Calculated properties

K2Pb2Te2Se [C2/m] was studied in HSE, where its calculated minimum direct band gap equals 1.38 eV, its calculated E_g (with SOC) equals 0.63 eV and its calculated direct band gap with SOC equals 0.91 eV.

hexagonal Hf2Ni3Cu4Cd2Zn [P63mc, No. 186] was studied in r²SCAN, where its crystallographic density D_x equals 10.70 g/cc, its decomposition energy ΔE_d (compound minus competing phases) equals 13 meV/atom, its cohesive energy E_c equals 4.07 eV/atom and its density of states at the Fermi energy equals 0.34 per eV per atom.

Within r²SCAN+rVV10, the (001) surface plane of monoclinic AgAlP2S6 [C2, No. 5] (3 S termination above P) is found to have a Δz of surface S (positive away from the slab center) of 0.01 angstrom.

double perovskite He2CaZrF6 was studied in HSE, where its calculated minimum direct band gap equals 9.25 eV and its calculated E_g (with SOC) equals 9.21 eV.

A chemically disordered alloy of Cu2ZnSi0.25Ge0.75Te4 [I-42m, No. 121] was studied in HSE, where its calculated band gap equals 0.51 eV.

Within GGA-PBEsol, tetragonal Y3Sc2InN6 [P4mm, No. 99] is found to have a calculated HOMO-LUMO energy gap ΔE_HL of 0.154 eV.

Within r²SCAN, tetragonal LuZrTi2P2 [I4mm, No. 107] (-1.5% biaxial strain in the (001) plane) is found to have a lowest optical phonon frequency at Γ (imaginary shown as negative) of 133.3 cm⁻¹.

tetragonal CrSbO4 (chromium antimonate) [I41md, No. 109] was studied in r²SCAN+U, where its volume per atom equals 10.8 Å³/atom.

Within r²SCAN, Sr2Ag3AuAl4 [P-4m2] is found to have a Re ε_r at 633 nm wavelength of -13 and an imaginary part of the relative permittivity at 633 nm of 14.

tetragonal YScO2S [P4mm, No. 99] was studied in r²SCAN, where its DOS effective mass m_d* of the conduction band equals 1.5 mₑ, its conduction-band effective DOS at 300 K equals 4.4e+19 per cm³, its energy distance from the lowest conduction band to the next equals 1.52 eV, its hole mass equals 1.2 mₑ, its density of states effective mass of holes equals 3.8 mₑ and its effective valence band density of states (300 K) equals 1.8e+20 per cm³.

triclinic Hg3GeO4 [P1, No. 1] (+1.5% biaxial strain in the (100) plane, other dimensions held) was studied in r²SCAN+D3(BJ), where its calculated E_g (direct) equals 2.439 eV.

Within HSE06 + SOC, monoclinic Mg3HfTi2N6 [C2/m, No. 12] is found to have an intrinsic Seebeck coefficient along the direction of highest electrical conductivity at 900 K of -127 uV/K, a 900 K undoped thermopower along the axis of second-highest σ of -122 uV/K and a Seebeck coefficient S of the undoped material at 900 K along the principal axis of lowest conductivity of -453 uV/K.

tetragonal Zn2SnSiN4 [I-4, No. 82] (at 600 K) was studied in r²SCAN, where its size of cubic forces relative to harmonic forces in per cent for classical thermal motion equals 19, its percentage of the inverse lifetime of heat-carrying phonons due to four-phonon collisions equals 9 and its tunnelling contribution as a percentage of thermal conductivity equals 1.

Within r²SCAN+rVV10, tetragonal Sr4As2N [I4/mmm, No. 139] is found to have an average atomic basin volume of strontium from Bader analysis of 20.1 Å^3, an average atomic basin volume of arsenic from Bader analysis of 48.1 Å^3 and an average atomic basin volume of nitrogen from Bader analysis of 18.0 Å^3.

chalcopyrite GaAlAs2 [I-42d] was studied in HSE06 + SOC, where its intrinsic charge-carrier density (n_i, 900 K) equals 3.4e+14 per cm³.

Within r²SCAN+rVV10, the V(110)/MoP2(010) interface is found to have a work of separation (WoS) of 3.86 J/m2, a shortest interatomic distance across the interface of 2.22 angstrom and a Φ(V) − Φ(MoP2) of 0.01 eV.

The (O(i) + Si(Zr)) complex in monoclinic zirconia [P21/c, No. 14] was studied in r²SCAN, where its binding energy of the complex for (Si(Zr)-O(i)) (q = +1) from Si(Zr) (q = 0) + O(i) (q = +1) (isolated defects minus complex) equals 0.96 eV, its binding energy of the complex for (Si(Zr)-O(i)) (q = 0) from Si(Zr) (q = 0) + O(i) (q = 0) (isolated defects minus complex) equals 0.66 eV and its binding energy of the complex for (Si(Zr)-O(i)) (q = -2) from Si(Zr) (q = 0) + O(i) (q = -2) (isolated defects minus complex) equals 0.93 eV.

amorphous Zr67W28Al5 was studied in r²SCAN (remark: a learned potential made the glass; some cells are partly ordered), where its mass density ρ_m equals 9.10 g/cc.

Within r²SCAN+rVV10 with HSE06 band edges, a film of NaScO2(10-14) on Cs2PbCl6(100) is found to have a band offset VBM(NaScO2) − VBM(Cs2PbCl6) of 0.854 eV and a band offset CBM(NaScO2) − CBM(Cs2PbCl6) of 4.22 eV.

Within r²SCAN, CaRh5As2 [Immm] is found to have an optical reflectivity R at 450 nm of 53 %, an optical reflectivity R at 550 nm of 57 %, an optical reflectivity R at 633 nm of 59 % and an optical reflectivity R at 650 nm of 60 %.

Within r²SCAN+U, trigonal SrNiTeO6 [P312, No. 149] is found to have a distance to the convex hull of 5 meV/atom, a crystallographic density D_x of 5.17 g/cc and a formation enthalpy with spin-orbit coupling of -1.648 eV/atom.

monoclinic BaZrZnAs3 [P21/m, No. 11] was studied in r²SCAN+rVV10, where its V_zz at the Ba nucleus equals 2.84 ×10²¹ V/m², its electric field gradient asymmetry η at the barium nucleus equals 0.88, its Ba quadrupolar coupling magnitude equals 16.2 MHz, its Ba NQR frequency ν_NQR (highest line) equals 9.08 MHz, its V_zz at the Zr nucleus equals -3.79 ×10²¹ V/m² and its electric field gradient asymmetry η at the zirconium nucleus equals 0.45.

Within HSE, interstitial O in As2O5 [P212121] (remark: further charges may be stable) is found to have a (0/-) level relative to the valence band maximum of 3.19 eV and a (0/-) level's depth below the conduction band minimum of 0.58 eV.

Within r²SCAN, the (111) surface plane of orthorhombic Y3GaS6 [Cmc21, No. 36] (GaS termination above S, from the bulk band edges) is found to have a surface ionization energy of 5.95 eV.